Computed values

Zr4N (space group Cmce, no. 64) was studied in DFT (r2SCAN), where its bulk modulus equals 118 GPa.